r²SCAN + SOC gives holes in NdPt3B in P4mm (remark: The undoped crystal's own electrons and holes change the coefficient by 10 μV/K or more up to 10²¹ per cm³ at 300 K, up to 10²¹ at 600 K and up to 10²¹ at 900 K, and the second set's often at heavier doping and lower temperature too. Those values, of which some even have their sign reversed, hang on the overlap, and on giving electrons and holes the same relaxation time. r2SCAN can close a real gap. In the DFT code and without spin-orbit coupling, HSE06 gives these bands no gap) a S at carrier concentration 1e+18 cm⁻³ and T = 600 K of -4 uV/K, a S at carrier concentration 1e+19 cm⁻³ and T = 600 K of -4 uV/K, a S at carrier concentration 1e+20 cm⁻³ and T = 600 K of -3 uV/K and a S at carrier concentration 1e+21 cm⁻³ and T = 600 K of 1 uV/K.